r²SCAN+rVV10 run on Br5 Ge1 Na1 Rb2 (space group Cmc21) finished: electron DOS effective mass = 2.8 m_0, NC (300 K) = 1.2e+20 cm^-3, energy separation to the next conduction band = 0.45 eV, effective mass of holes = 0.92 m_0, valence band DOS mass = 1.9 m_0, effective DOS Nv (T = 300 K) = 6.7e+19 cm^-3
r²SCAN run on NaClO4·H2O (space group C2/c) finished: electron DOS effective mass = 0.59 m_0, NC (300 K) = 1.1e+19 cm^-3, energy separation to the next conduction band = 1.02 eV, effective mass of holes = 8.2 m_0, valence band DOS mass = 12 m_0, effective DOS Nv (T = 300 K) = 1e+21 cm^-3
r²SCAN run on cesium tetradecahydrononaborate (CsB9H14) (space group P-1) finished: electron DOS effective mass = 5.1 m_0, NC (300 K) = 2.9e+20 cm^-3, energy separation to the next conduction band = 0.00 eV, effective mass of holes = 11 m_0, valence band DOS mass = 11 m_0, effective DOS Nv (T = 300 K) = 8.7e+20 cm^-3
r²SCAN+rVV10 run on SrAc2S4 (space group I-42d) finished: electron DOS effective mass = 0.60 m_0, NC (300 K) = 1.2e+19 cm^-3, energy separation to the next conduction band = 0.03 eV, effective mass of holes = 1.1 m_0, valence band DOS mass = 2.0 m_0, effective DOS Nv (T = 300 K) = 7.1e+19 cm^-3
r²SCAN+U+rVV10 run on Ba2 Br6 Co1 (space group P21/c) finished: electron DOS effective mass = 24 m_0, NC (300 K) = 2.9e+21 cm^-3, ΔE to next CB (same spin) = 0.47 eV, effective mass of holes = 18 m_0, valence band DOS mass = 13 m_0, effective DOS Nv (T = 300 K) = 1.1e+21 cm^-3
r²SCAN run on H6 K2 Li1 Rh1 (space group P-3m1) finished: electron DOS effective mass = 1.9 m_0, NC (300 K) = 6.3e+19 cm^-3, energy separation to the next conduction band = 0.63 eV, valence-band separation Ev1 − Ev2 = 0.00 eV
r²SCAN run on BaMnCm2S5 (space group I4/mcm) finished: electron DOS effective mass = 0.91 m_0, NC (300 K) = 2.2e+19 cm^-3, ΔE to next CB (same spin) = 0.41 eV, effective mass of holes = 2.1 m_0, valence band DOS mass = 4.3 m_0, effective DOS Nv (T = 300 K) = 2.2e+20 cm^-3
r²SCAN+rVV10 run on 1T-Gd2CCl2 (space group P-3m1) finished: electron DOS effective mass = 1.3 m_0, NC (300 K) = 3.5e+19 cm^-3, ΔE to next CB (same spin) = 0.00 eV, effective mass of holes = 1.8 m_0, valence band DOS mass = 6.8 m_0, effective DOS Nv (T = 300 K) = 4.4e+20 cm^-3
r²SCAN+rVV10 run on C17H16F2O2 (space group P-1) finished: electron DOS effective mass = 6.2 m_0, NC (300 K) = 3.9e+20 cm^-3, energy separation to the next conduction band = 0.08 eV, effective mass of holes = 8.3 m_0, valence band DOS mass = 7.0 m_0, effective DOS Nv (T = 300 K) = 4.6e+20 cm^-3
r²SCAN run on Cs1 F3 H2 (space group P212121) finished: electron DOS effective mass = 0.52 m_0, NC (300 K) = 9.3e+18 cm^-3, energy separation to the next conduction band = 1.06 eV, effective mass of holes = 36 m_0, valence band DOS mass = 22 m_0, effective DOS Nv (T = 300 K) = 2.5e+21 cm^-3
r²SCAN+rVV10 run on As4 S15 Sr9 (space group R3m) finished: electron DOS effective mass = 2.0 m_0, NC (300 K) = 7e+19 cm^-3, energy separation to the next conduction band = 0.31 eV, effective mass of holes = 3.6 m_0, valence band DOS mass = 6.5 m_0, effective DOS Nv (T = 300 K) = 4.1e+20 cm^-3
r²SCAN+U+rVV10 run on Br5 Cl1 Rb2 W1 (space group Fmm2) finished: electron DOS effective mass = 2.4 m_0, NC (300 K) = 9.1e+19 cm^-3, ΔE to next CB (same spin) = 1.03 eV, effective mass of holes = 6.4 m_0, valence band DOS mass = 8.4 m_0, effective DOS Nv (T = 300 K) = 6.2e+20 cm^-3
r²SCAN run on Ag2 S4 Sn1 Ti1 (space group Pmn21) finished: electron DOS effective mass = 3.4 m_0, NC (300 K) = 1.5e+20 cm^-3, energy separation to the next conduction band = 0.00 eV, effective mass of holes = 1.4 m_0, valence band DOS mass = 3.9 m_0, effective DOS Nv (T = 300 K) = 1.9e+20 cm^-3
r²SCAN+rVV10 run on As2 Ba2 Ca1 (space group P21/c) finished: electron DOS effective mass = 2.0 m_0, NC (300 K) = 7e+19 cm^-3, energy separation to the next conduction band = 0.08 eV, effective mass of holes = 3.2 m_0, valence band DOS mass = 3.9 m_0, effective DOS Nv (T = 300 K) = 2e+20 cm^-3
r²SCAN+rVV10 run on Bi1 In2 Te4 (space group P4/nnc) finished: electron DOS effective mass = 0.57 m_0, NC (300 K) = 1.1e+19 cm^-3, energy separation to the next conduction band = 0.00 eV, effective mass of holes = 0.51 m_0, valence band DOS mass = 1.1 m_0, effective DOS Nv (T = 300 K) = 2.8e+19 cm^-3
r²SCAN+rVV10 run on Ba1 Cu2 Hf1 Se4 (space group I222) finished: electron DOS effective mass = 0.91 m_0, NC (300 K) = 2.2e+19 cm^-3, energy separation to the next conduction band = 0.34 eV, effective mass of holes = 0.58 m_0, valence band DOS mass = 0.66 m_0, effective DOS Nv (T = 300 K) = 1.3e+19 cm^-3
r²SCAN run on O6 Sr1 Tc1 Te1 (space group P312) finished: electron DOS effective mass = 4.9 m_0, NC (300 K) = 2.7e+20 cm^-3, ΔE to next CB (same spin) = 0.41 eV, effective mass of holes = 6.8 m_0, valence band DOS mass = 12 m_0, effective DOS Nv (T = 300 K) = 1e+21 cm^-3
r²SCAN run on Ge1 Na3 O8 Rh3 (space group R-3m) finished: electron DOS effective mass = 2.1 m_0, NC (300 K) = 7.6e+19 cm^-3, energy separation to the next conduction band = 0.39 eV, effective mass of holes = 3.3 m_0, valence band DOS mass = 7.1 m_0, effective DOS Nv (T = 300 K) = 4.7e+20 cm^-3
r²SCAN run on Ce1 Cs1 Na1 O3 (space group P21/m) finished: electron DOS effective mass = 21 m_0, NC (300 K) = 2.3e+21 cm^-3, energy separation to the next conduction band = 0.02 eV, effective mass of holes = 4.6 m_0, valence band DOS mass = 7.2 m_0, effective DOS Nv (T = 300 K) = 4.9e+20 cm^-3
r²SCAN+rVV10 run on C19H17NS2 (space group P-1) finished: electron DOS effective mass = 5.5 m_0, NC (300 K) = 3.2e+20 cm^-3, energy separation to the next conduction band = 0.07 eV, effective mass of holes = 8.4 m_0, valence band DOS mass = 9.0 m_0, effective DOS Nv (T = 300 K) = 6.8e+20 cm^-3
r²SCAN+U+rVV10 run on Br8 Cs3 Mn2 Rb1 (space group P-3m1) finished: electron DOS effective mass = 0.45 m_0, NC (300 K) = 7.7e+18 cm^-3, ΔE to next CB (same spin) = 0.48 eV, effective mass of holes = 6.2 m_0, valence band DOS mass = 9.6 m_0, effective DOS Nv (T = 300 K) = 7.5e+20 cm^-3
r²SCAN+U run on F2 Mg1 Mn2 O8 P2 (space group P1) finished: electron DOS effective mass = 7.0 m_0, NC (300 K) = 4.7e+20 cm^-3, ΔE to next CB (same spin) = 0.06 eV, separation between the spin-up and spin-down conduction band minima = 2.04 eV, effective mass of holes = 5.0 m_0, valence band DOS mass = 6.1 m_0
r²SCAN run on Ca1 Mg2 N1 Sb1 (space group P4/mmm) finished: electron DOS effective mass = 0.22 m_0, NC (300 K) = 2.7e+18 cm^-3, energy separation to the next conduction band = 0.04 eV, effective mass of holes = 0.22 m_0, valence band DOS mass = 0.58 m_0, effective DOS Nv (T = 300 K) = 1.1e+19 cm^-3
r²SCAN+rVV10 run on AgC12N2H8Cl (space group C2) finished: electron DOS effective mass = 4.6 m_0, NC (300 K) = 2.5e+20 cm^-3, energy separation to the next conduction band = 0.14 eV, effective mass of holes = 2.1 m_0, valence band DOS mass = 3.4 m_0, effective DOS Nv (T = 300 K) = 1.5e+20 cm^-3